DFT-PBEsol predicts that Ag1 Lu1 Sn1 (space group P6$_{3}$mc) has a unit cell volume (Z = 2) of 132.4 Å³. OFR2 predicts that Ni1 Pd2 Sc3 (space group P4/mmm) has a unit cell volume (6 atoms) of 101.2 Å³. DFT-r2SCAN predicts that F6 Sn1 Zr1 (space group R$\bar{3}$) has a unit cell volume (hexagonal axes, Z = 3) of 499.9 Å³ and a volume per atom of 20.83 Å³. PET-OMAD-S+D3(BJ) (machine-learned potential) predicts that Al3 As1 P2 (space group I$\bar{4}$m2) has a unit cell volume of 248.2 Å³ and a number of formula units Z of 2.